First-principles data

Task: estimate the DFT-r2SCAN result for FeRu5Sn6 [C2/m, No. 12] (remark: doubtful: it includes the strain energy of another functional's geometry).
Answer: excess enthalpy over a mechanical mixture of P6/mmm FeSn and P6/mmm RuSn -65.29 meV atom⁻¹